First-principles data

[DFT-r2SCAN] Al3Mn in P6_3/mmc: ρ_calc = 3.67 g cm⁻³, energy above the convex hull of competing phases = 136 meV per atom, atomisation energy per atom = 3.59 eV atom⁻¹, DOS at the Fermi level = 0.32 per eV per atom; vs experimental value: Al3Mn (phase not stated): density 3.896 g/cm³ (X-ray)